| Crystal | Space group | Functional | Result |
|---|---|---|---|
| CeFeSb2 | C2/m | r²SCAN | absolute local spin moment on Ce including SOC 0.86 Bohr magnetons; absolute local spin moment on Fe including SOC 3.09 Bohr magnetons; total spin mag. moment incl. SO coupling 2.21 μB per formula unit |
| LiGe | I41/a | HSE06 + spin-orbit coupling | intrinsic Seebeck coefficient along the a axis at room temperature -9 μV K⁻¹; intrinsic Seebeck coefficient along the a axis at 600 K -8 μV K⁻¹; intrinsic Seebeck coefficient along the a axis at 900 K 0 μV K⁻¹; intrinsic Scc(300 K) 2 μV K⁻¹; intrinsic Scc(600 K) -2 μV K⁻¹; intrinsic Scc(900 K) -2 μV K⁻¹ |
| monolayer In2Se3-oct stacked on monolayer BiBrTe | - | HSE06 with r2SCAN's spin-orbit shift | theoretical bandgap of In₂Se₃-oct 1.50 eV |
| Ba(OH)Br·2H₂O | No. 129 | GW (G₀W₀@r2SCAN) | theoretical direct band gap 8.01 eV; Z_VBM 0.80; QP weight at the CBM 0.86; theoretical band gap with SOC 7.91 eV; theoretical SOC-corrected minimum direct gap 7.95 eV |